[r²SCAN + spin-orbit coupling] Zn3O(SO4)2 (space group Cmcm), electrons: Seebeck coefficient (1e+18 cm⁻³ doping, 300 K) = -392 uV/K, Seebeck coefficient (1e+19 cm⁻³ doping, 300 K) = -202 uV/K, Seebeck coefficient (1e+20 cm⁻³ doping, 300 K) = -63 uV/K
[HSE06 + spin-orbit coupling] Na7Al3O8 (space group P-1), holes (remark: The holes are so heavy that they may hop rather than move in bands, which the calculation assumes): Seebeck coefficient (1e+18 cm⁻³ doping, 300 K) = 753 uV/K, Seebeck coefficient (1e+19 cm⁻³ doping, 300 K) = 554 uV/K, Seebeck coefficient (1e+20 cm⁻³ doping, 300 K) = 356 uV/K, Seebeck coefficient (1e+21 cm⁻³ doping, 300 K) = 155 uV/K
[r²SCAN + spin-orbit coupling] HgC4N2H4Cl2 (space group C2/m), electrons: Seebeck coefficient (1e+18 cm⁻³ doping, 300 K) = -568 uV/K, Seebeck coefficient (1e+19 cm⁻³ doping, 300 K) = -371 uV/K, Seebeck coefficient (1e+20 cm⁻³ doping, 300 K) = -184 uV/K, Seebeck coefficient (1e+21 cm⁻³ doping, 300 K) = -52 uV/K
[HSE06 + spin-orbit coupling] Li₃Ba₂TaN₄ (space group C2/c, monoclinic), conduction electrons: Seebeck coefficient (1e+18 cm⁻³ doping, 300 K) = -631 uV/K, Seebeck coefficient (1e+19 cm⁻³ doping, 300 K) = -433 uV/K, Seebeck coefficient (1e+20 cm⁻³ doping, 300 K) = -240 uV/K, Seebeck coefficient (1e+21 cm⁻³ doping, 300 K) = -75 uV/K
[r²SCAN + spin-orbit coupling] TlNdS₂ (space group R3̄m, rhombohedral), conduction electrons: Seebeck coefficient (1e+18 cm⁻³ doping, 300 K) = -644 uV/K, Seebeck coefficient (1e+19 cm⁻³ doping, 300 K) = -446 uV/K, Seebeck coefficient (1e+20 cm⁻³ doping, 300 K) = -253 uV/K, Seebeck coefficient (1e+21 cm⁻³ doping, 300 K) = -84 uV/K
[HSE06 + spin-orbit coupling] Hg(NH₂)Cl (space group Pmma, orthorhombic), hole carriers: Seebeck coefficient (1e+18 cm⁻³ doping, 300 K) = 593 uV/K, Seebeck coefficient (1e+19 cm⁻³ doping, 300 K) = 397 uV/K, Seebeck coefficient (1e+20 cm⁻³ doping, 300 K) = 211 uV/K, Seebeck coefficient (1e+21 cm⁻³ doping, 300 K) = 68 uV/K
[r²SCAN + spin-orbit coupling] K₂PbCr₂O₈ (space group R3̄m, rhombohedral), hole carriers (remark: The holes are so heavy that they may hop rather than move in bands, which the calculation assumes): Seebeck coefficient (1e+18 cm⁻³ doping, 300 K) = 789 uV/K, Seebeck coefficient (1e+19 cm⁻³ doping, 300 K) = 590 uV/K, Seebeck coefficient (1e+20 cm⁻³ doping, 300 K) = 392 uV/K, Seebeck coefficient (1e+21 cm⁻³ doping, 300 K) = 191 uV/K
[HSE06 + spin-orbit coupling] LaP₂ (space group Cc, monoclinic), conduction electrons: Seebeck coefficient (1e+18 cm⁻³ doping, 300 K) = -422 uV/K, Seebeck coefficient (1e+19 cm⁻³ doping, 300 K) = -229 uV/K, Seebeck coefficient (1e+20 cm⁻³ doping, 300 K) = -77 uV/K, Seebeck coefficient (1e+21 cm⁻³ doping, 300 K) = -31 uV/K
[HSE06 + spin-orbit coupling] TiO₂ (space group Pnma, orthorhombic), conduction electrons: Seebeck coefficient (1e+18 cm⁻³ doping, 300 K) = -687 uV/K, Seebeck coefficient (1e+19 cm⁻³ doping, 300 K) = -489 uV/K, Seebeck coefficient (1e+20 cm⁻³ doping, 300 K) = -292 uV/K, Seebeck coefficient (1e+21 cm⁻³ doping, 300 K) = -108 uV/K
[r²SCAN + spin-orbit coupling] SrGe₂ (space group P3̄m1, trigonal), conduction electrons (remark: The undoped crystal's own electrons and holes change the coefficient by 10 μV/K or more up to 10²¹ per cm³ at 300 K, up to 10²¹ at 600 K and up to 10²¹ at 900 K, and the second set's often at heavier doping and lower temperature too. Those values hang on the overlap, and on giving electrons and holes the same relaxation time. r2SCAN can close a real gap. HSE06 gives these bands no gap): Seebeck coefficient (1e+18 cm⁻³ doping, 300 K) = -19 uV/K, Seebeck coefficient (1e+19 cm⁻³ doping, 300 K) = -19 uV/K, Seebeck coefficient (1e+20 cm⁻³ doping, 300 K) = -23 uV/K, Seebeck coefficient (1e+21 cm⁻³ doping, 300 K) = -28 uV/K
[HSE06 + spin-orbit coupling] GaC₄N₂H₄Cl₃ (space group C2/c, monoclinic), conduction electrons: Seebeck coefficient (1e+18 cm⁻³ doping, 300 K) = -683 uV/K, Seebeck coefficient (1e+19 cm⁻³ doping, 300 K) = -484 uV/K, Seebeck coefficient (1e+20 cm⁻³ doping, 300 K) = -286 uV/K, Seebeck coefficient (1e+21 cm⁻³ doping, 300 K) = -90 uV/K
[r²SCAN + spin-orbit coupling] Sr6TeSe2S3 (space group C2/m), electrons: Seebeck coefficient (1e+18 cm⁻³ doping, 300 K) = -492 uV/K, Seebeck coefficient (1e+19 cm⁻³ doping, 300 K) = -296 uV/K, Seebeck coefficient (1e+20 cm⁻³ doping, 300 K) = -123 uV/K, Seebeck coefficient (1e+21 cm⁻³ doping, 300 K) = -26 uV/K